r²SCAN gives CsCaAs in P4/nmm a unit-cell volume (Z = 2) of 222.7 Å³. r²SCAN gives Y2Rh3Ga5 in Ibam, no. 72 a unit cell volume of 706.0 Å³ and a number of formula units Z of 4. r²SCAN gives RhNiSi2Ge2 in Cm, no. 8 a unit cell volume (Z = 2) of 180.6 Å³. r2SCAN+rVV10 gives lithium hexafluorobismuthate in R-3, no. 148 a cell volume (hexagonal axes, Z = 3) of 301.7 Å³. LDA predicts that rutile hafnium dioxide has a volume of the conventional unit cell of 72.38 Å³ and a number of formula units Z of 2. r2SCAN+rVV10 predicts that 1T-tantalum ditelluride in P-3m1, no. 164 has a unit cell volume (3 atoms) of 82.65 Å³. r²SCAN predicts that Ag2Pd2O7 in Fd-3m, no. 227 has a unit cell volume (88 atoms) of 993.5 Å³. PET-OMat-S (machine-learned potential) gives La6FeCoC8 in P-1 a cell volume V (Z = 1) of 274.9 Å³.